Computed values

C12H9CdN3O4 (P-1) by r²SCAN+rVV10 → stiffness coefficient c24 4.7 GPa, stiffness coefficient c25 3.4 GPa, stiffness coefficient c26 0.7 GPa, stiffness coefficient c34 -0.2 GPa, stiffness coefficient c35 -0.8 GPa, stiffness coefficient c36 -0.4 GPa
Al7BN8 (Cm), Eu on Al's site, site 4b at 0.34 0.24 0.17 by r²SCAN with HSE06 band edges → E(+/2+) - E_VBM 0.43 eV, E_CBM - E(+/2+) 4.66 eV, E(0/+) - E_VBM 1.46 eV, E_CBM - E(0/+) 3.63 eV
Hf4C3Sb (P63/mmc) by r2SCAN → current spin polarisation (positive for majority spin) 0.00 %, minimum directional plasma frequency 2.75 eV, maximum plasma frequency over all directions 4.90 eV, ρλ figure of merit 19.9 10⁻¹⁶ Ω m², ρλ along the best axis 16.0 10⁻¹⁶ Ω m², ρλ along the worst axis 38.8 10⁻¹⁶ Ω m²
CrZr2S4 (C2/m) by r2SCAN → resistivity–mean free path product along the worst axis 89.5 ×10⁻¹⁶ Ω m²
C19H12BrN3O2 (P-1) by r²SCAN+rVV10 → V/N 11 Å³/atom
CuVS2 (P63/mmc) by r2SCAN → abs(C_Q) for V 4.70 MHz, highest ν_NQR(V) 0.945 MHz, S-site V_zz 1.84 ×10²¹ V/m², asymmetry parameter of the electric field gradient at S 0.32, abs(C_Q) for S 3.08 MHz, highest ν_NQR(S) 1.57 MHz
MnVWO6 (P-1) by r²SCAN+U → hull distance 65 meV atom⁻¹, D_calc 6.33 g/cc
ScSiTe3 (P-31m), two-dimensional crystal, 2-layer by LDA → surface ionization energy 5.5 eV